rhombohedral Zn2SiO4 (R-3, no. 148), manganese substituting for silicon | the study of a defect (r2SCAN, along one configuration coordinate) | width of the defect's emission band at half its height, at 300 K 0.68 eV | defect's Huang-Rhys factor 15.5